{"compound": "orthorhombic Sc2MgIr3", "space_group": "Cmmm", "method": "r2SCAN", "single-crystal elastic constant C44 [GPa]": 94.2, "single-crystal elastic constant C55 [GPa]": 91.9, "single-crystal elastic constant C66 [GPa]": 74.7}
{"compound": "jadeite (NaAlSi2O6)", "space_group": "C2/c", "method": "r2SCAN", "single-crystal elastic constant C46 [GPa]": 13.0}
{"compound": "Ba2InRuO6", "space_group": "Fm-3m", "method": "r2SCAN", "single-crystal elastic constant C11 [GPa]": 279, "single-crystal elastic constant C12 [GPa]": 94.7, "single-crystal elastic constant C44 [GPa]": 83.1}
{"compound": "monoclinic La2Al3Ge2", "space_group": "C2/m", "method": "r2SCAN", "single-crystal elastic constant C44 [GPa]": 69.0, "single-crystal elastic constant C55 [GPa]": 46.5, "single-crystal elastic constant C66 [GPa]": 46.0, "single-crystal elastic constant C15 [GPa]": 3.9, "single-crystal elastic constant C25 [GPa]": 0.4, "single-crystal elastic constant C35 [GPa]": -3.0}